DFT results

r2SCAN meta-GGA gives Sr2NCl (R-3m) a specific heat capacity at constant volume c_V (T = 298 K) of 0.411 kJ/(kg K).
r2SCAN+U gives V3Sc2O8 (P-1) a specific heat capacity at constant volume c_V (T = 298 K) of 0.651 kJ/(kg K).
r2SCAN meta-GGA predicts that ZnN2O6 (Pa-3) has a specific heat capacity at constant volume c_V (T = 298 K) of 0.731 kJ/(kg K).
r2SCAN+rVV10 gives tetragonal BiOBr a specific heat capacity at constant volume c_V (T = 298 K) of 0.222 kJ/(kg K).